Computed values

Ni2Zn (space group C2/m); DFT (r2SCAN); volume magnetization μ0M 0.21 T; P(EF) -43 %
UAg2Na2Te4 (space group #12); r2SCAN+rVV10; Vzz(Na) 0.48 ×10²¹ V/m²; Na quadrupolar asymmetry parameter ηQ 0.24; abs(CQ) for Na 1.22 MHz; frequency of the uppermost Na NQR line 0.613 MHz; Vzz(Ag) 1.49 ×10²¹ V/m²; Ag quadrupolar asymmetry parameter ηQ 0.80
Sc2BaP2 (space group #139); r2SCAN+rVV10; electronic density of states at the Fermi level N(EF) 0.40 per eV per atom
Cu4LaSi2 (space group #65); DFT (r2SCAN); silicon 3p occupation number per atom 3.2; normalized first moment of the occupied Si 3p projected density of states about EF -3.52 eV